Task: estimate the r²SCAN+rVV10 result for NiCs2I4 (P4/mmm, No. 123).
Answer: conventional cell volume (7 atoms) 339.1 Å³

Q: What does DFT (PBEsol) give for silver bifluoride (R-3m, No. 166)?
A: The cell volume (hexagonal axes) is 167.1 Å³ and the number of formula units Z is 3.

Q: What does DFT (PBEsol) give for AuNi5 (P4/mmm, No. 123)?
A: The unit-cell volume (Z = 1) is 69.51 Å³.

Q: What does r2SCAN meta-GGA give for Sc4BC4 (P4/mmm, No. 123)?
A: The unit cell volume (27 atoms) is 334.8 Å³.

Task: estimate the PW91 result for In2NP (P3m1).
Answer: unit cell volume (Z = 1) 85.69 Å³ and volume per atom 21.42 Å³

Q: What does DFT (PBEsol) give for Zn2Cd3S2Te3 (Imm2, No. 44)?
A: The cell volume is 550.6 Å³ and the number of formula units Z is 2.

Q: What does DFT (PBEsol) give for Ca3MnN3 (Cmcm) (remark: not the ground state)?
A: The conventional cell volume is 416.5 Å³ and the number of atoms in the cell is 28.

Q: What does MS-B86bl give for InV3 (Cmmm, No. 65)?
A: The conventional cell volume is 123.7 Å³ and the number of formula units Z is 2.

Q: What does PET-MAD-S 1.6 (machine-learned potential) give for ordered In0.5Al0.5N (I-42d, No. 122)?
A: The volume of the unit cell is 203.6 Å³ and the number of atoms in the cell is 16.

Q: What does r2SCAN meta-GGA give for RuSi4P4 (Cc, No. 9)?
A: The unit cell volume (Z = 4) is 610.9 Å³ and the volume per atom is 16.97 Å³.

Q: What does DFT (PBEsol) give for Cu2CoSc3 (Cmmm, No. 65)?
A: The unit cell volume is 190.3 Å³ and the number of atoms in the cell is 12.

Q: What does DFT (PBEsol) give for ordered Hg0.8Zn0.2Se0.2Te0.8 (R3m, No. 160)?
A: The volume of the conventional unit cell (hexagonal axes, 30 atoms) is 963.7 Å³ and the volume per atom is 32.12 Å³.

Task: estimate the r²SCAN+U result for FeCoNiCuO4 (P21/m, No. 11).
Answer: cell volume V 166.6 Å³ and number of formula units Z 2

Task: estimate the BEEF-vdW result for ScBrI2 (Cm, No. 8).
Answer: unit cell volume (Z = 2) 396.0 Å³

Q: What does DFT (PBEsol) give for Ge2MnReO6 (Fm-3m, No. 225) (remark: doubtful)?
A: The unit-cell volume (40 atoms) is 447.2 Å³.

Task: estimate the HSE06 hybrid DFT result for LuHfTaO6 (P212121).
Answer: unit cell volume 440.6 Å³ and number of formula units Z 4

Q: What does DFT (PBE) give for RuTi3 (Pm-3n, No. 223)?
A: The unit-cell volume (Z = 2) is 126.3 Å³.

Task: estimate the r2SCAN meta-GGA result for In2Ca2O5 (Pnma, No. 62).
Answer: cell volume V 510.8 Å³ and number of formula units Z 4

Q: What does PET-OMat-S (machine-learned potential) give for trirutile V2WO6?
A: The cell volume V is 202.3 Å³, the number of formula units Z is 2 and the volume per atom is 11.24 Å³.

Task: estimate the DFT (PBEsol) result for wurtzite magnesium oxide.
Answer: unit cell volume (4 atoms) 47.43 Å³ and volume per atom 11.86 Å³

Task: estimate the r2SCAN meta-GGA result for Fe4ZrHf3 (P4/mmm, No. 123).
Answer: unit cell volume 122.3 Å³ and number of formula units Z 1

Task: estimate the HSE06 hybrid DFT result for ordered BaW0.5Mo0.5O4 (I-4, No. 82).
Answer: unit-cell volume (24 atoms) 406.0 Å³

Q: What does r²SCAN+rVV10 give for Ag3NaBr4 (Pm-3m, No. 221)?
A: The volume of the conventional unit cell (8 atoms) is 191.6 Å³ and the volume per atom is 23.95 Å³.

Q: What does DFT-LDA give for rock-salt sodium fluoride (Fm-3m, No. 225)?
A: The cell volume V (Z = 4) is 91.39 Å³ and the volume per atom is 11.42 Å³.

Task: estimate the DFT (PBEsol) result for hcp rhodium metal (P63/mmc, No. 194).
Answer: unit cell volume 27.17 Å³, number of atoms in the cell 2 and volume per atom 13.59 Å³

Q: What does HSE06+D3 give for CdBaOTe (P63mc, No. 186)?
A: The cell volume (Z = 2) is 215.4 Å³.

Q: What does DFT (PBEsol) give for SnTiO4 (I-4m2, No. 119)?
A: The volume of the conventional unit cell (Z = 2) is 151.8 Å³ and the volume per atom is 12.65 Å³.

Task: estimate the r2SCAN meta-GGA result for Ti7Fe13O30 (P1, No. 1).
Answer: unit-cell volume (50 atoms) 513.5 Å³ and volume per atom 10.27 Å³

Task: estimate the PET-OMat-S+D3(BJ) (machine-learned potential) result for osmium sesquisilicide (P-4c2, No. 116).
Answer: unit-cell volume 278.3 Å³ and number of atoms in the cell 20

Task: estimate the DFT-LDA result for Cu2BaAsP (I4mm, No. 107).
Answer: conventional cell volume 186.4 Å³ and number of atoms in the cell 10

Q: What does r2SCAN meta-GGA give for Ba6Ge2O (P21/c, No. 14)?
A: The unit cell volume is 682.2 Å³ and the number of formula units Z is 2.

Q: What does r2SCAN meta-GGA give for Cr5As4 (I4/m)?
A: The unit cell volume is 302.6 Å³ and the number of atoms in the cell is 18.